Computed values

At the r2SCAN level, Y4InZn (P4/mmm) shows a minimum optical phonon frequency ω_min at the Γ point (imaginary modes negative) of 63.69 1/cm.

According to r2SCAN, silica (Pnma) has a minimum optical phonon frequency ω_min at the Γ point (imaginary modes negative) of 99.75 1/cm, a mean electronic dielectric constant ε_∞ of 3.087 and an isotropically averaged refractive index n(λ → ∞) of 1.757. When SiO2 (amorphous) is measured, the electronic permittivity is 2.15 (high-frequency dielectric constant). When SiO2 (quartz, P3121) is measured, the refractive index is 1.553 (at 589.3 nm, 293 K).

At the PBEsol level, indium sulfide (Imm2) (-1% uniaxial strain along [100]) shows a minimum optical phonon frequency ω_min at the Γ point (imaginary modes negative) of 36.98 1/cm.

According to PBEsol, ordered In0.75Al0.25As0.5Sb0.5 (Cmm2) has a minimum optical phonon frequency ω_min at the Γ point (imaginary modes negative) of 40.39 1/cm.

At the PBEsol level, Ir2RhCu (P4mm) shows a minimum optical phonon frequency ω_min at the Γ point (imaginary modes negative) of 126.3 1/cm, a phonon-limited basal-plane resistivity at 300 K of 6.333 μΩ-cm, a 300 K lattice-scattering resistivity along c of 7.442 μΩ-cm, a λ_ep of 0.242 and a 300 K electron mean free path of 11.16 nm.

At the PET-MAD-S 1.6 (machine-learned potential) level, Au2HgGeTe4 (I-42m) (-1% uniaxial strain along [100]) shows a minimum optical phonon frequency ω_min at the Γ point (imaginary modes negative) of 12.00 1/cm.

At the r2SCAN level, Ta2VCo2Mo (C2/m) shows a minimum optical phonon frequency ω_min at the Γ point (imaginary modes negative) of 73.47 1/cm.

According to r2SCAN, CsMg4Sb3 (P4/mmm) has a minimum optical phonon frequency ω_min at the Γ point (imaginary modes negative) of 39.31 1/cm, a mean electronic dielectric constant ε_∞ of 7.408 and an isotropically averaged refractive index n(λ → ∞) of 2.722.

According to PBEsol, AgBi3S6 (P-1) (+0.8% uniaxial strain along [010]) has a minimum optical phonon frequency ω_min at the Γ point (imaginary modes negative) of 28.63 1/cm.

According to PBEsol, CsRbH2I4 (I422) has a minimum optical phonon frequency ω_min at the Γ point (imaginary modes negative) of 19.62 1/cm, a mean electronic dielectric constant ε_∞ of 3.437, an isotropically averaged refractive index n(λ → ∞) of 1.854 and a refractive index difference n_e − n_o of -0.266.

According to MACE-MPA-0 (machine-learned potential), YLuFe2In4 (Amm2) has a minimum optical phonon frequency ω_min at the Γ point (imaginary modes negative) of 57.20 1/cm.

At the PBEsol level, BaZnGe (P63/mmc) shows a minimum optical phonon frequency ω_min at the Γ point (imaginary modes negative) of 64.49 1/cm.

At the r2SCAN level, VNbWC3 (I4mm) (+1% uniaxial strain along [100]) shows a minimum optical phonon frequency ω_min at the Γ point (imaginary modes negative) of 132.1 1/cm.

According to PBEsol, MnAgZnIn (P4mm) (remark: doubtful: it relaxed to a cell whose proportions differ from the given one's by over 8%) has a minimum optical phonon frequency ω_min at the Γ point (imaginary modes negative) of 77.73 1/cm.

According to PBEsol, BaNi2Cd (R-3m) (on the lattice of BaRh2Cd) has a minimum optical phonon frequency ω_min at the Γ point (imaginary modes negative) of 44.12 1/cm.

According to SevenNet-l3i5 (machine-learned potential), SnGeSi (P3m1) (+2% biaxial strain in the (0001) plane, other dimensions held) has a minimum optical phonon frequency ω_min at the Γ point (imaginary modes negative) of 49.67 1/cm.